According to DFT (r2SCAN), Zr6ZnGa (P4/mmm) has a second-order elastic constant C11 of 149 GPa, a second-order elastic constant C12 of 75.8 GPa, a second-order elastic constant C13 of 76.1 GPa, a second-order elastic constant C33 of 147 GPa, a second-order elastic constant C44 of 66.7 GPa and a second-order elastic constant C66 of 66.5 GPa.
According to DFT (r2SCAN), CuAu₃Zn₂ (Cmmm, #65) has a second-order elastic constant C44 of 56.7 GPa, a second-order elastic constant C55 of 57.1 GPa and a second-order elastic constant C66 of 1.9 GPa.